Computed values

Compound	Functional	Remark	Refractive index at 1550 nm
a-Sb–Te–Se (40 at.% Sb, 23 at.% Te and 37 at.% Se)	r2SCAN with HSE06's shift	a learned potential made the glass	3.852